## Zn4As3P5 [P1]
HSE06 results
unit cell volume: 255.7 Å³
number of formula units Z: 1

## Pd3Pt3Y2 [Pmmm, No. 47]
r²SCAN results
cell volume: 137.9 Å³
number of formula units Z: 1